With r²SCAN with HSE06 band edges, we obtain for a Li_Mg center in GaMg2AgS4 (space group I-42m) (remark: further charges may be stable) a zero-phonon line energy E_ZPL for capture of an electron by the defect with charge 0 of 2.42 eV, a relaxation energy for electron capture in charge state 0 of 0.31 eV, an average vibrational quantum for electron capture by a centre of charge 0 of 34 meV, a Huang–Rhys factor S (lower bound, electron capture, q = 0) of 9.0, a classical ΔEb for nonradiative electron capture at charge 0 of 3.61 eV and a photoluminescence peak energy for radiative recombination of a conduction-band electron with the defect in charge state 0 of 2.11 eV.